First-principles data

With G₀W₀@r2SCAN, we obtain for rhombohedral PbSn₂As₂ in R3̄m a lifetime of electrons at 2 eV by G0W0 of 11.5 fs, an inelastic mean free path of electrons at 2 eV by G0W0 of 15.5 nm, an inelastic mean free path of electrons at 5 eV by G0W0 of 2.4 nm, a lifetime of holes at 2 eV by G0W0 of 11.8 fs and an inelastic mean free path of holes at 2 eV by G0W0 of 8.9 nm.

Calculations on rock-salt InTe with G₀W₀@r2SCAN yield a lifetime of electrons at 2 eV by G0W0 of 12.3 fs, an inelastic mean free path of electrons at 2 eV by G0W0 of 9.5 nm, an inelastic mean free path of electrons at 5 eV by G0W0 of 2.5 nm, a lifetime of holes at 2 eV by G0W0 of 8.6 fs and an inelastic mean free path of holes at 2 eV by G0W0 of 6.4 nm.